crystal & symmetry & system & experimental value & theory & result \\
\hline
LiMnH3 & Pmmn & - & - & r2SCAN meta-GGA & mean atomic volume 7.1 Å3/atom \\
GaAl2As3 & P3m1, trigonal & +1.6% biaxial strain in the (11-20) plane & - & r2SCAN meta-GGA & calculated Eg (direct) 1.315 eV \\
CrSbSe & P213 & neutral Se-on-Cr antisite, 24-atom cell & - & DFT (PBEsol) & total spin magnetic moment of the cell 20 Bohr magnetons; largest single-site spin moment (m_max) 2.945 Bohr magnetons \\
V2W6Mo & P-3m1, trigonal & - & - & r2SCAN meta-GGA & ħω_p 6.21 eV; r.m.s. Fermi speed 7.53 ×10⁵ m/s; resistivity–mean free path product (ρλ) 10.4 ×10⁻¹⁶ Ω m²; smallest principal plasma frequency 6.16 eV; ħω_p (max) 6.24 eV; ρλ product along the best axis 10.4 ×10⁻¹⁶ Ω m² \\
Ag3Sc3HfTe8 & R-3m, rhombohedral & - & - & r2SCAN+rVV10 & Ag 4d orbital occupancy per atom 9.9; centroid of the occupied Ag 4d PDOS (E_VBM = 0) -4.18 eV; Sc 3d orbital occupancy per atom 1.7; centroid of the occupied Sc 3d PDOS (E_VBM = 0) -2.63 eV; Hf 5d orbital occupancy per atom 2.7; Te 5s orbital occupancy per atom 1.8 \\
zinc-blende BeSe & F-43m & - & cohesive energy = 725 kJ/mol (heats of formation) & the RPA on formation and cohesion (on r2SCAN's orbitals) & cohesive energy E_coh from ACFDT-RPA 3.82 eV per atom; ΔEf^RPA -1.04 eV per atom \\
Mg4PdPtGe2 & P-6m2 & - & - & r2SCAN meta-GGA & elastic constant C11 190 GPa; elastic constant C12 98.7 GPa; elastic constant C13 31.1 GPa; elastic constant C33 147 GPa; elastic constant C44 46.1 GPa \\
La3Zn3Al2 & Cmcm, orthorhombic & - & - & r2SCAN meta-GGA & La 5d orbital occupancy per atom 2.5; La 5d-band center vs. EF (occupied states) -1.68 eV; La 4f orbital occupancy per atom 0.1; La 4f-band center vs. EF (occupied states) -1.10 eV; Zn 3d orbital occupancy per atom 9.9; Zn 3d-band center vs. EF (occupied states) -7.18 eV \\